First-principles data

AMSET without the carriers' screening of phonons (r²SCAN's bands fitted to HSE06's, with spin-orbit coupling) run on HfSn2O4 (space group P42/mbc, tetragonal), temperature: 900, bands: hse06, carriers: holes, doping: 19 finished: hole mobility at 900 K (AMSET) = 1 cm²/(V s), AMSET hole mobility along the second-best axis at 900 K = 1 cm²/(V s), ratio of POP to total scattering rate for holes in the pristine crystal at T = 900 K = 93 %, polar optical phonon scattering rate of holes in the pure crystal at 900 K = 686.0 per ps, μ_h (p = 10¹⁹ cm⁻³, 900 K, AMSET) = 1 cm²/(V s), σ (p = 10¹⁹ cm⁻³, 900 K, AMSET) = 2 S/cm